Compound  Symmetry  Theory  Computed band gap including spin-orbit coupling [eV]
La5Pt5Au2  C2/m, monoclinic  DFT (r2SCAN)  0.00
CuAu8In2  C2/m, monoclinic  DFT (r2SCAN)  0.00
Ba2UVS6  Fm-3m, cubic  DFT (r2SCAN)  0.00
Y4Bi3P  Cmmm, orthorhombic  hybrid DFT (HSE06)  0.00
CaRu2Sb2  I4/mmm, tetragonal  hybrid DFT (HSE06)  0.00
Yb7Ni4Sn13  P4/m, tetragonal  DFT (r2SCAN)  0.00
Rh2In2Sn  P-3m1  DFT (r2SCAN)  0.00
TiNiIrGa  I-4m2, tetragonal  DFT (r2SCAN)  0.00